Simulation summary

Within r2SCAN+U, sarcopside-type Ni3P2O8 (P21/c) is found to have an elastic stiffness constant C46 of -14.6 GPa.

hurlbutite (CaBe2P2O8) was studied in r²SCAN, where its elastic stiffness constant C46 equals -6.4 GPa.

C10H8CoN8O2 (P-1) was studied in r2SCAN+rVV10, where its elastic stiffness constant C44 equals 21.7 GPa, its elastic stiffness constant C55 equals 11.0 GPa, its elastic stiffness constant C66 equals 13.4 GPa, its elastic stiffness constant C14 equals 6.7 GPa, its elastic stiffness constant C15 equals -1.3 GPa and its elastic stiffness constant C16 equals -0.5 GPa.

Pb2(BO3)F (P63/m) was studied in r²SCAN, where its elastic stiffness constant C11 equals 69.3 GPa, its elastic stiffness constant C12 equals 23.3 GPa, its elastic stiffness constant C13 equals 18.1 GPa, its elastic stiffness constant C33 equals 47.5 GPa and its elastic stiffness constant C44 equals 16.0 GPa.

Within r2SCAN+U, VMgSi2O6 (C2/c) is found to have an elastic stiffness constant C44 of 73.2 GPa, an elastic stiffness constant C55 of 76.8 GPa, an elastic stiffness constant C66 of 97.1 GPa, an elastic stiffness constant C15 of 25.0 GPa, an elastic stiffness constant C25 of -4.9 GPa and an elastic stiffness constant C35 of 4.5 GPa.

Within r²SCAN, La5AgGa4 (P4/mmm) is found to have an elastic stiffness constant C11 of 77.5 GPa, an elastic stiffness constant C12 of 41.2 GPa, an elastic stiffness constant C13 of 46.0 GPa, an elastic stiffness constant C33 of 75.1 GPa, an elastic stiffness constant C44 of 33.4 GPa and an elastic stiffness constant C66 of 41.2 GPa.

Within r2SCAN+rVV10, AuAsTe (Cm) is found to have an elastic stiffness constant C44 of 3.0 GPa, an elastic stiffness constant C55 of 11.4 GPa, an elastic stiffness constant C66 of 7.3 GPa, an elastic stiffness constant C15 of -5.0 GPa, an elastic stiffness constant C25 of -4.1 GPa and an elastic stiffness constant C35 of -2.0 GPa.

Within r2SCAN+rVV10, IrY4Te2Se (P2/m) is found to have an elastic stiffness constant C46 of 16.0 GPa.